PBEsol gives the tantalum titanium nitride TaTiN$_2$ in P$\bar{6}$2m, No. 189 a volume of the conventional unit cell of 120.8 Å³, a number of formula units Z of 3 and a volume per atom of 10.07 Å³.
r2SCAN predicts that the Cs-K-Au compound Cs$_{12}$K$_3$Au$_4$ in Im$\bar{3}$m, No. 229 has a volume of the unit cell (Z = 2) of 3086 Å³.
PBE predicts that ThI2Cl2 in No. 24 has a unit cell volume (Z = 8) of 2265 Å³.
LDA gives the lithium indium antimonide LiInSb in F$\bar{4}$3m, No. 216 a volume of the unit cell of 313.6 Å³, a number of formula units Z of 4 and a volume per atom of 26.13 Å³.
r2SCAN gives the calcium titanium gold germanide CaTiAu$_2$Ge in I$\bar{4}$m2, No. 119 a volume of the unit cell of 201.4 Å³ and a number of formula units Z of 2.
r2SCAN+U gives BaMgVF7 in P21/c a cell volume (Z = 4) of 523.2 Å³.
r2SCAN gives the rhenium iridium silicide Re$_3$IrSi$_4$ in R3, No. 146 a cell volume (hexagonal axes) of 325.2 Å³ and a number of atoms in the cell of 24.
r2SCAN+rVV10 gives SnSF$_2$ in P3$_1$21, No. 152 a conventional cell volume (24 atoms) of 404.6 Å³.
PBE gives V$_2$GeO in Cmmm, No. 65 a volume of the conventional unit cell (8 atoms) of 102.4 Å³ and a volume per atom of 12.80 Å³.
MACE-MPA-0+D3(BJ) (machine-learned potential) predicts that Sb2SSeTe in R3m has a cell volume (hexagonal axes, Z = 3) of 399.3 Å³.
PBE+D3(BJ) gives Sn2S3Te in P3m1 a unit-cell volume of 141.7 Å³ and a number of formula units Z of 1.
r2SCAN+SOC predicts that the strontium gold silicide SrAu$_6$Si in R$\bar{3}$m, No. 166 has a volume of the unit cell (hexagonal axes, 24 atoms) of 512.0 Å³.
r2SCAN+rVV10 gives LiFe$_2$IO$_6$ in R3, No. 146 a unit cell volume (hexagonal axes, Z = 3) of 336.4 Å³ and a volume per atom of 11.21 Å³.
r2SCAN predicts that SrPbLaTaO$_6$ in Cm, No. 8 has a unit cell volume of 307.3 Å³, a number of formula units Z of 2 and a volume per atom of 15.36 Å³.
r2SCAN+D3(BJ) predicts that TiSn$_2$S$_5$Se in Cm, No. 8 has a volume of the conventional unit cell (Z = 2) of 403.7 Å³.
r2SCAN gives the magnesium titanium carbide MgTi$_3$C$_2$ in P6$_3$/mmc, No. 194 a conventional cell volume (Z = 2) of 164.8 Å³.